First-principles data

calcium hafnium niobium nitride Ca₃Hf₂NbN₆ (space group C2/m) | r2SCAN | V_zz at the Hf nucleus: 4.55 ×10²¹ V/m² | hafnium electric field gradient (EFG) asymmetry parameter: 0.05 | magnitude of C_Q(Hf): 371 MHz | position of the highest-frequency peak in the hafnium NQR spectrum: 79.4 MHz | V_zz at the Nb nucleus: 1.00 ×10²¹ V/m² | niobium electric field gradient (EFG) asymmetry parameter: 0.27
NbVO5 (space group P21/c) | r2SCAN shifted to the HSE06 gap | long-wavelength refractive index: 2.12 | high-frequency dielectric constant ε_∞: 4.50 | refractive index n (λ = 589 nm): 2.23 | optical birefringence (λ → ∞): 0.018 | birefringence value (Δn) at λ = 589 nm: 0.016 | Abbe number V_d: 14
nickel plutonium fluoride NiPuF₆ (space group R3̄) | r2SCAN+U | energy above the convex hull: 61 meV per atom | ρ: 5.88 g/cm^3
K₂AlF₅·H₂O (space group Cmcm) | r2SCAN shifted to the HSE06 gap | long-wavelength refractive index: 1.40 | high-frequency dielectric constant ε_∞: 1.95 | refractive index n (λ = 589 nm): 1.40 | optical birefringence (λ → ∞): 0.012 | birefringence value (Δn) at λ = 589 nm: 0.012 | Abbe number V_d: 120
CFe₂Sc₂Si₂ (space group C2/m) | r2SCAN | ρλ along the worst axis: 48.3 ×10⁻¹⁶ Ω m²
Ca₅Au₅Zn₂ intermetallic (space group C2/m) | r2SCAN | electronic density of states N(E_F) with SO coupling: 0.47 per eV per atom
C₃GeNb₄ (space group P6₃/mmc) | r2SCAN | Drude plasma energy ħΩ_p: 4.21 eV | root-mean-square Fermi velocity: 4.56 ×10⁵ m/s | product of resistivity and mean free path: 13.6 ×10⁻¹⁶ Ω m² | minimum plasma frequency: 3.90 eV | largest principal plasma frequency: 4.36 eV | ρ × λ (best axis): 12.3 ×10⁻¹⁶ Ω m²
C₁₉H₁₃N (space group P1̄) | r2SCAN+SOC | valence-band spin splitting Δ_v: 0.00 meV | linear spin-splitting coefficient for holes: 0.00 eV Å | spin-orbit-induced spin splitting in the conduction band: 0.00 meV | linear spin-splitting coefficient of the conduction band: 0.00 eV Å
ScIrGe (space group P-62m) | r2SCAN | ε_2 at 3 eV excluding the intraband (Drude) term: 16 | ε_2 at 5 eV excluding the intraband (Drude) term: 9.9
HfTi₆Sn₄ intermetallic (space group R3̄m) | r2SCAN | B: 110 GPa
Sc₃Rh intermetallic (space group Pnma), (010) slab, 12.6 Å film | r2SCAN+SOC (remark: doubtful: it includes the strain energy of another functional's geometry) | surface energy σ: 1.4 J m-2
lanthanum nickel oxide La₂Ni₂O₅ (space group C2/c), at 300 K | r2SCAN+U | 50% thermal conductivity accumulation frequency: 51 cm⁻¹ | 90% thermal conductivity accumulation frequency: 203 cm⁻¹
HgZn5S3Se3 (space group Pmm2), neutral Se vacancy (site 1 of 3), 24-atom cell, from the pure elements | PBEsol+D3 (remark: doubtful: it includes the strain energy of another functional's geometry) | E_form: 2.5 eV
Sc₃Pt₄Al₇ intermetallic (space group C2/m) | r2SCAN | V/N: 17 Å³ per atom
Mn₃NZn antiperovskite | r2SCAN, harmonic | maximum phonon wavenumber at the r2SCAN level: 685 cm⁻¹ | lowest cell-doubling phonon frequency (r2SCAN, negative if imaginary): 69 cm⁻¹ | r2SCAN ratio of the top to the bottom of the first phonon gap (1 if gapless): 1.23 | volumetric heat capacity at 298 K in the harmonic approximation (r2SCAN): 2.884 MJ/(m³·K)
Zn₅Al₃ intermetallic (space group Cmmm) | r2SCAN | mean Bader atomic volume of zinc: 16.1 Å³ | mean Bader atomic volume of aluminum: 13.5 Å³